Compound  Space group  System  Theory  Energy margin of the topological classification (G0W0) [eV]  Signed inversion gap at the G0W0 level (negative when bands are inverted) [eV]
InSn2Te  P-3m1  start: HSE06  G0W0@HSE06 with spin-orbit coupling  0.02  -0.02